Computed values

According to r2SCAN, BaSrHgSn (Amm2) has a total magnetic moment of 0.00 μB/formula unit.
At the PBEsol level, TiIn (P4/mmm) shows a net magnetic moment of 0.00 μB/formula unit.
According to PBE, La2FeAlO6 (C2/m) (remark: another spin order may be lower) has a magnetic moment of 5.0 μB/formula unit.
According to r2SCAN, Ra2AcTaO6 (C2/m) has a magnetic moment per formula unit of 0.00 μB.
According to r2SCAN, ytterbium dihydride (YbH2) (P-62m) has a total magnetic moment of 0.00 μB/formula unit.
At the r2SCAN level, Mn2CoSn (Imm2) shows a magnetic moment per formula unit of 0.00 μB.
At the PBE+D2 level, FeCo2 (P-3m1) shows a magnetic moment per formula unit of 5.74 μB.
At the HSE06 level, YNpSb2 (P4/mmm) (remark: doubtful: the cell isn't fully relaxed; another spin order may be lower) shows a net moment per formula unit of 3.97 μB.